Simulation summary

r²SCAN+rVV10 run on amorphous Se-Te-Ge (40 at.% Te and 7 at.% Ge, balance Se) finished: density ρ = 4.941 g/cc, E = 16.491 GPa, ⟨CN⟩ = 2.237, mean bond length ⟨d⟩ = 2.556 Å, energy of formation ΔEf = 0.042 eV/atom
r²SCAN+SOC run on PaCl5 (C2/c, No. 15), free carriers (electrons) (remark: The electrons are so heavy that they may hop rather than move in bands, which the calculation assumes) finished: Seebeck coefficient S at T = 900 K and doping concentration 1e+18 cm⁻³ = -814 μV K⁻¹, Seebeck coefficient S at T = 900 K and doping concentration 1e+19 cm⁻³ = -615 μV K⁻¹, Seebeck coefficient S at T = 900 K and doping concentration 1e+20 cm⁻³ = -416 μV K⁻¹, Seebeck coefficient S at T = 900 K and doping concentration 1e+21 cm⁻³ = -214 μV K⁻¹
r²SCAN+rVV10 run on Ti5Si4(001)/cubic germanium telluride (100) (remark: this method failed a lab check: work of separation) finished: work per unit area to separate the interface into two free surfaces = 2.04 J m-2
r²SCAN run on CoNiSi4 (P4/mmm) finished: Drude plasma energy = 5.8 eV, rms Fermi velocity = 0.98 ×10⁶ m/s, electronic density of states N(EF) for both spin directions = 0.17 per eV per atom, EPC constant λ = 0.22, transport electron-phonon coupling constant = 0.21, phonon energy at which the cumulative transport electron-phonon coupling reaches half its total = 37 meV
r²SCAN run on In2Cu3NiHf2 (P3m1, No. 156) (remark: metallic, and in good metals electrons carry most of the heat) finished: Pugh's ductility index (B/G) = 2.21, longitudinal sound velocity = 4.56 km s⁻¹, transverse speed of sound = 2.42 km s⁻¹, mean acoustic wave velocity = 2.70 km s⁻¹, Debye temperature = 318 K, minimum lattice contribution to the thermal conductivity = 0.82 W m-1 K-1
r²SCAN+D3(BJ) run on C6H6N2OS2 (P21, No. 4) finished: a = 9.024 Å, b lattice parameter = 4.688 Å, unit-cell parameter c = 10.04 Å, density ρ = 1.622 g/cc, mean nearest-neighbor separation = 1.213 Å, angle between the a and c axes of the conventional cell = 116.1 °
HSE06 run on Al5AgNi4 (P4/mmm, No. 123) (remark: doubtful: it includes the strain energy of another functional's geometry) finished: E_f = -0.61 eV/atom
r²SCAN run on Co2TiHf2Si3 (Cmcm, No. 63), (010)-oriented surface finished: surface formation energy = 1.89 J m-2
r²SCAN run on Mn2B3 (P63/mmc, No. 194) finished: density ρ = 5.978 g/cc, mean nearest-neighbor separation = 1.939 Å, a = 2.713 Å, unit-cell parameter c = 12.40 Å, average of the 7 shortest interatomic distances from the Mn site = 2.080 Å
r²SCAN with HSE06 band edges run on PbAs2O6 (P-31m, No. 162), arsenic vacancy defect (Vac_{As}) finished: unpaired-spin count for q = -5 = 0.00
r²SCAN+rVV10 run on NbBaS4 (C2/c, No. 15) (remark: has imaginary modes; without LO-TO splitting) finished: highest phonon wavenumber at q = 0 (without LO–TO splitting) = 513 cm⁻¹
r²SCAN+U run on post-perovskite CoNaF3 finished: Bader partial charge averaged over Na sites = 0.91 e, Bader partial charge averaged over Co sites = 1.53 e, Bader partial charge averaged over F sites = -0.81 e
r²SCAN+SOC run on BiCuPtS3 (P212121), holes (remark: The undoped crystal's own electrons and holes change the coefficient by 10 μV/K or more up to 10¹⁹ per cm³ at 600 K and up to 10²⁰ at 900 K, and the second set's often at heavier doping and lower temperature too. Those values, of which some even have their sign reversed, hang on the gap, and on giving electrons and holes the same relaxation time. r2SCAN usually makes a gap too narrow) finished: Seebeck coefficient S at T = 900 K and doping concentration 1e+18 cm⁻³ = -47 μV K⁻¹, Seebeck coefficient S at T = 900 K and doping concentration 1e+19 cm⁻³ = 36 μV K⁻¹, Seebeck coefficient S at T = 900 K and doping concentration 1e+20 cm⁻³ = 304 μV K⁻¹, Seebeck coefficient S at T = 900 K and doping concentration 1e+21 cm⁻³ = 164 μV K⁻¹
r²SCAN run on Zn3Te2Se (Immm) finished: lowest zone-centre optic mode frequency (negative when imaginary) = -72.97 cm⁻¹
HSE06 run on Cu2S (Pbcn) finished: calculated minimum vertical gap between the valence and conduction bands = 0.99 eV, density ρ = 5.78 g/cc, ΔE vs. competing phases = 67 meV/atom [measured: Cu2S (chalcocite, P21/c): density = 5.6 g/cm³ (293 K); Cu2S (γ (chalcocite), P21/c): smallest direct gap = 1.83 eV (film, 300 K, transmission and reflection)]
r²SCAN run on IrNi2Sb (P4/mmm, No. 123) finished: ρλ figure of merit along the worst transport axis = 22.9 ×10⁻¹⁶ Ω m²
r²SCAN run on ordered Cd0.125Zn0.875Se (F-43m, No. 216), Cd/Zn site exchange, charge: 0 finished: E_f (close antisite pair) = -0.22 eV
r²SCAN run on fcc Gd finished: volume-specific absorption cross-section σ_abs/V of a small sphere in H₂O (400–700 nm) = 19 μm²/μm³, volume-specific absorption cross-section σ_abs/V of a small sphere in H₂O (700–1350 nm) = 6.8 μm²/μm³
vdW-DF-cx run on Pb2KCl5 (P21/c, No. 14) (remark: it relaxed far from the starting structure) finished: orientation-averaged shear modulus G = 12.4 GPa, tensile modulus (isotropic) = 32.2 GPa, effective isotropic Poisson ratio = 0.297, elastic modulus C11 = 44.9 GPa, elastic modulus C12 = 21.8 GPa, elastic modulus C13 = 21.4 GPa [measured: shear modulus = 14.3 GPa (monoclinic, G66 component), Young's modulus = 27 GPa (E3, approximate)]
r²SCAN run on BiPd2Ca8 (C2/m, No. 12) finished: ε2^inter(0.5 eV) = 48, ε2^inter(0.75 eV) = 43, ε2^inter(1 eV) = 28, ε2^inter(1.25 eV) = 24, ε2^inter(1.5 eV) = 17, ε2^inter(2 eV) = 8.3
r²SCAN run on Al2RhMn (P4/mmm, No. 123) finished: EFG Vzz (Mn) = 2.77 ×10²¹ V/m², asymmetry parameter of the electric field gradient at Mn = 0.00, magnitude of the Mn quadrupole coupling constant = 22.1 MHz, max. NQR freq. (Mn) = 6.63 MHz, EFG Vzz (Rh) = 5.28 ×10²¹ V/m², asymmetry parameter of the electric field gradient at Rh = 0.00
r²SCAN+U run on URbCs2Cl6 (Pmmn, No. 59) finished: local magnetic moment on U = 2.71 Bohr magnetons
r²SCAN run on AuSbO4 (Cc) (remark: without LO-TO splitting) finished: highest phonon wavenumber at q = 0 (without LO–TO splitting) = 827 cm⁻¹
r²SCAN run on YRhZnGe2 (I-4m2) finished: volume = 17.5 Å³ per atom